PBE run on IrRh [No. 47] finished: unit cell volume (6 atoms) = 85.66 Å³
r2SCAN run on ThNi2Be2 [I4/mmm] finished: unit cell volume (10 atoms) = 139.4 Å³
r2SCAN run on Fe3Ga3Si2 [P-1] finished: unit cell volume = 205.3 Å³, number of formula units Z = 2
PBE run on LiNbO3-type zinc metatitanate finished: unit cell volume (hexagonal axes) = 318.8 Å³, number of formula units Z = 6
rev-vdW-DF2 run on SnCdO2 [No. 8] finished: unit cell volume = 249.8 Å³, number of atoms in the cell = 16
vdW-DF3-opt1 run on SrCu4Sn2 [No. 140] finished: unit cell volume (Z = 4) = 509.8 Å³
PBE run on GaIn2N3 [No. 156] finished: unit cell volume (12 atoms) = 175.5 Å³
PBEsol run on Hg2STe [No. 156] finished: unit cell volume = 120.0 Å³, number of atoms in the cell = 4
PBEsol run on Zr2SiSb3 [No. 115] finished: unit cell volume (Z = 1) = 129.0 Å³
PBEsol run on K2O2 [Cmce] finished: unit cell volume = 295.8 Å³, number of atoms in the cell = 16
r2SCAN run on Zr5GaSb2 [I4/mcm] finished: unit cell volume (32 atoms) = 684.2 Å³
rev-vdW-DF2 run on HfSeTe [No. 156] finished: unit cell volume (Z = 1) = 84.26 Å³, volume per atom = 28.09 Å³